DFT (r2SCAN) gives Ba2Rh3O9 [I23, no. 197] a ⟨V_Bader⟩(Ba) of 24.8 Å³, a ⟨V_Bader⟩(Rh) of 10.4 Å³ and a ⟨V_Bader⟩(O) of 13.1 Å³.

r2SCAN+U predicts that SrV4O10 [Cm, no. 8] has a magnetic moment per atom of 0.13 μB/atom.